According to PBE, Nb7Ni6 (R-3m) has a unit cell volume (hexagonal axes) of 568.6 Å³ and a number of atoms in the cell of 39.
According to r2SCAN, monoclinic zinc diphosphide has a unit cell volume (Z = 8) of 470.9 Å³.
At the r2SCAN level, spinel Co3Se4 (Fd-3m) shows a cell volume (Z = 8) of 994.6 Å³.
At the HSE06 level, CuSi2 (P4/mmm) shows a volume of the unit cell (3 atoms) of 42.22 Å³.
At the PBEsol level, Hg₂STe (R3m) shows a unit cell volume (hexagonal axes) of 357.5 Å³ and a number of formula units Z of 3.
At the r2SCAN level, rock-salt cadmium monosulfide shows a volume of the unit cell of 162.8 Å³ and a number of formula units Z of 4.
At the BEEF-vdW level, Hf₃TaCN₃ (P4/mmm) shows a unit cell volume (8 atoms) of 92.90 Å³.
According to SevenNet-0 (machine-learned potential), Pb₃Sn₂S₂Se₃ (R3m) has a volume of the conventional unit cell (hexagonal axes) of 840.0 Å³ and a number of atoms in the cell of 30.
At the HSE06 level, BaScGa (P4/nmm) shows a cell volume of 187.5 Å³ and a number of formula units Z of 2.
According to r2SCAN, Sr₂BiInO₆ (P2₁/c) has a volume of the conventional unit cell of 284.2 Å³ and a number of formula units Z of 2.
At the LDA level, MoTaCSi (R3m) shows a conventional cell volume (hexagonal axes) of 157.7 Å³ and a number of atoms in the cell of 12.
According to r2SCAN, TaZrC₂ (P4/mmm) has a volume of the unit cell (4 atoms) of 47.99 Å³.